compound	symmetry	system	theory	remark	result	experiment
MgCu2-type Zn2Zr	-	-	HSE06 hybrid DFT	-	magnetic moment 0.39 μB per atom	saturation moment per atom 0.0567 μB
Sr3CuGe3	C2/m	-	r2SCAN meta-GGA	-	volume 26.4 Å³ per atom	-
trigonal As4CaMg5	P-3m1	-	r2SCAN meta-GGA	-	lowest optical phonon at the zone centre (negative if imaginary) 63.23 cm⁻¹; mean lattice thermal conductivity at 300 K 2.290 W/(m K); lattice thermal conductivity across the c axis at 300 K 2.353 W/(m K); lattice thermal conductivity along the c axis at 300 K 2.166 W/(m K); mean lattice thermal conductivity at 300 K with a single isotope of each element 2.313 W/(m K)	-
triclinic CsGaO10P2U	P-1	-	r2SCAN meta-GGA	-	energy above hull 0.0 meV/atom; cohesive energy 5.62 eV/atom; density 4.23 g/cm³; formation energy with spin-orbit coupling -2.679 eV/atom	-
Sc2PdAl	Fm-3m	(111) surface	r2SCAN meta-GGA	-	work function 3.20 eV	-
dhcp palladium	-	-	r2SCAN meta-GGA	-	lattice constant a 2.758 Å; lattice constant c 9.113 Å; density 11.78 g/cm³; mean distance to the nearest neighbour 2.758 Å; shortest distance from Pd to another atom 2.758 Å	Pd (cubic, Fm-3m): density 12 g/cm³ (293 K)
triclinic C12H32Er2O22	P-1	-	r2SCAN+rVV10	-	electrons per atom (filled shells, Er 5d) 1.1; band centre from the valence band top (filled shells, Er 5d) -3.15 eV; electrons per atom (filled shells, H 1s) 0.5; band centre from the valence band top (filled shells, H 1s) -5.20 eV; electrons per atom (filled shells, C 2p) 2.5; band centre from the valence band top (filled shells, C 2p) -4.38 eV	-
triclinic P2PtSi3	P1	-	HSE06 hybrid DFT	-	calculated least direct gap 1.71 eV; calculated band gap with spin-orbit coupling 1.00 eV	-
orthorhombic Nb2Rh5Si	Pbam	-	r2SCAN meta-GGA	-	volume 14.4 Å³ per atom	-
Ti2SbP	P63/mmc	-	r2SCAN meta-GGA	-	formation energy -1.01 eV per atom	-
CsAgZnS2	Cmme	-	r2SCAN+rVV10	-	hole mass (along a) 0.43 m_e; hole mass (along b) 1.7 m_e; hole mass (along c) 3.9 m_e	-
tetragonal ordered Hg0.4Cd0.4Zn0.2Se	I-4m2	-	HSE06 with spin–orbit coupling	-	undoped Seebeck coefficient (a, 600 K) -442 μV/K; undoped Seebeck coefficient (a, 900 K) -289 μV/K; undoped Seebeck coefficient (c, 600 K) -560 μV/K; undoped Seebeck coefficient (c, 900 K) -397 μV/K	-
trigonal calcium bismuthide	P-3m1	-	r2SCAN shifted to the HSE06 gap with spin–orbit coupling	-	calculated onset above band gap 0.39 eV; onset of direct absorption at 10 per μm 1.69 eV; direct absorption at 589 nm 24 per μm; efficiency of an ideal solar cell 0.5 μm thick by direct absorption 19.8 %	-
tetragonal Ag2BeGeSe4	I-4	-	r2SCAN meta-GGA	-	bulk modulus 59 GPa	-
AlMo4N5	I4/mmm	-	r2SCAN meta-GGA	-	density 8.23 g/cm³; energy above competing phases 274 meV/atom; cohesive energy 5.49 eV/atom; states at Fermi level 0.45 per eV per atom	-
monoclinic AsSb2Se2	C2/m	-	r2SCAN with spin–orbit coupling	The undoped crystal's own electrons and holes change the coefficient by 10 μV/K or more up to 10¹⁹ per cm³ at 300 K, up to 10¹⁹ at 600 K and up to 10²⁰ at 900 K, and the second set's often at heavier doping and lower temperature too. Those values, of which some even have their sign reversed, hang on the gap, and on giving electrons and holes the same relaxation time. r2SCAN usually makes a gap too narrow. HSE06 gives these bands a gap of 0.29 eV	undoped conductivity over relaxation time (third, 300 K) 0.060 ×10¹⁸ per Ω m s; undoped conductivity over relaxation time (third, 600 K) 0.51 ×10¹⁸ per Ω m s; undoped conductivity over relaxation time (third, 900 K) 1.6 ×10¹⁸ per Ω m s	-